Calculated properties

When ordered ZnS₀.₅Se₀.₅ in P3m1, trigonal is calculated with DFT (LDA), the conventional cell volume (12 atoms) is 242.8 Å³ and the volume per atom is 20.23 Å³.
We ran DFT (r2SCAN) on Al₂BeC₂ in R3m, rhombohedral and found that its unit-cell volume (hexagonal axes, 15 atoms) is 151.3 Å³.
We ran RPBE on AlCo₂Ti in P4/mmm, tetragonal and found that its unit cell volume (4 atoms) is 51.04 Å³.
We ran DFT (PBEsol) on Al₂GaSb₃ in C222, orthorhombic and found that its cell volume V (Z = 4) is 698.5 Å³.
When PbPt₂Y in P6₃/mmc, hexagonal is calculated with DFT (PBEsol), the unit cell volume (8 atoms) is 164.0 Å³.
When Mg₃Nb₂O₈ in C2/m, monoclinic is calculated with DFT (r2SCAN), the conventional cell volume (26 atoms) is 340.6 Å³.
When AsIn₃Se₂Te in Cm, monoclinic is calculated with r2SCAN+rVV10, the volume of the conventional unit cell is 434.3 Å³ and the number of formula units Z is 2.
When FeNi3 in Fm-3m is calculated with MEAM (force field), the cell volume V is 180.4 Å³ and the number of atoms in the cell is 16.
We ran DFT (r2SCAN) on N₄O₄Ti₆Tl in Pmmn, orthorhombic and found that its cell volume (Z = 4) is 713.4 Å³ and its volume per atom is 11.89 Å³.
When Cu₂LiP₂ in I4/mmm, tetragonal is calculated with DFT (r2SCAN), the unit cell volume (Z = 2) is 141.0 Å³.
We ran DFT (r2SCAN) on Rb2BiTeO6 in R-3m and found that its conventional cell volume (hexagonal axes) is 990.6 Å³, its number of formula units Z is 6 and its volume per atom is 16.51 Å³.
We ran PBE+D3(BJ) on HfSSe₃Sn in P3m1, trigonal and found that its unit cell volume (6 atoms) is 144.8 Å³ and its volume per atom is 24.14 Å³.
When B₂N₃Sc in Amm2, orthorhombic is calculated with rev-vdW-DF2, the unit cell volume is 225.7 Å³, the number of atoms in the cell is 24 and the volume per atom is 9.402 Å³.
When CHfW in P3m1, trigonal is calculated with SevenNet-0 (machine-learned potential), the volume of the conventional unit cell (3 atoms) is 43.05 Å³.
We ran DFT (r2SCAN) on B₂Pu in P6/mmm, hexagonal and found that its unit cell volume is 35.37 Å³ and its number of formula units Z is 1.
When CPZr₃ in R3c, rhombohedral is calculated with optB88-vdW, the unit cell volume (hexagonal axes) is 540.7 Å³ and the number of formula units Z is 6.
We ran DFT (r2SCAN) on CsFrH₂Pt in P4/mmm, tetragonal and found that its unit cell volume (10 atoms) is 271.1 Å³.
When BrH₃Pb in Cmc2₁, orthorhombic is calculated with PET-OMat-S+D3(BJ) (machine-learned potential), the unit cell volume is 376.4 Å³, the number of formula units Z is 4 and the volume per atom is 18.82 Å³.
When C₂NiY in Amm2, orthorhombic is calculated with vdW-DF-C09, the volume of the unit cell (Z = 2) is 95.00 Å³ and the volume per atom is 11.88 Å³.
When CuInTi in P6₃/mmc, hexagonal is calculated with AM05, the unit cell volume is 97.10 Å³ and the number of formula units Z is 2.
When Ca₂O₈Pt₃ in R-3m, rhombohedral is calculated with hybrid DFT (HSE06), the volume of the unit cell (hexagonal axes, Z = 3) is 510.5 Å³ and the volume per atom is 13.09 Å³.
When CrO₆Zn₃ in P-42₁m, tetragonal is calculated with r2SCAN+rVV10, the unit cell volume is 257.0 Å³ and the number of atoms in the cell is 20.
When Cu₂GeSSe₂ in Cmc2₁, orthorhombic is calculated with hybrid DFT (HSE06), the conventional cell volume is 497.6 Å³ and the number of formula units Z is 4.
When Ba4CoS5 in P4/mmm is calculated with DFT (r2SCAN), the unit cell volume (Z = 1) is 337.3 Å³ and the volume per atom is 33.73 Å³.
When PdTiZr in P4/nmm, tetragonal is calculated with DFT (r2SCAN), the conventional cell volume is 107.8 Å³ and the number of atoms in the cell is 6.
We ran DFT (r2SCAN) on TaZn₄Zr₅ in P4/mmm, tetragonal and found that its cell volume V is 188.9 Å³ and its number of atoms in the cell is 10.
When ordered Ba₀.₅Ca₀.₅S₀.₅Te₀.₅ in P2₁/m, monoclinic is calculated with DFT (PBEsol), the cell volume V (8 atoms) is 249.9 Å³ and the volume per atom is 31.23 Å³.
When BIr₆Y₂ in Fm-3m, cubic is calculated with HSEsol, the cell volume (Z = 4) is 533.3 Å³ and the volume per atom is 14.81 Å³.
We ran DFT (PBEsol) on AuBiTe₂ in P3m1, trigonal and found that its unit cell volume (Z = 1) is 141.9 Å³ and its volume per atom is 35.47 Å³.
We ran SevenNet-l3i5 (machine-learned potential) on CaSe₂Zn in R-3m, rhombohedral and found that its unit cell volume (hexagonal axes, Z = 3) is 272.1 Å³ and its volume per atom is 22.67 Å³.
When HgSe₇TeZn₇ in P3m1, trigonal is calculated with PET-OMat-S (machine-learned potential), the cell volume is 403.4 Å³, the number of formula units Z is 1 and the volume per atom is 25.21 Å³.
We ran DFT (r2SCAN) on BaHf₃S₈Sr in Cm, monoclinic and found that its cell volume V (26 atoms) is 687.8 Å³.